Calculations on Na2CO3 (C2/c) with r²SCAN yield an ε_inf of 2.27, a frequency of the lowest-lying optical mode of -49 cm⁻¹ and a highest Γ-point phonon frequency including LO–TO splitting of 1566 cm⁻¹.